DFT results

We ran HSE06 on a (11-20) film of Rb2K2BeAs2 (about 8 Å thick (on the ordered crystal's own axes)) and found that its electron affinity (EA) is 2.23 eV.
We ran HSE06 on the (10-10) surface of CaIr2P2 (P3221) (ending in half a plane of P over Ca, from the bulk band edges) and found that its surface electron affinity (EA) is 3.00 eV.